DFT results

| Compound | Space group | Functional | Absolute local spin moment on Fe including SOC [μB] | Absolute local spin moment on Am including SOC [μB] | Total ms (with SOC) [μB per formula unit] |
|---|---|---|---|---|---|
| FeAlAm3S7 | P63, #173 | r2SCAN | 3.61 | 5.77 | 13.54 |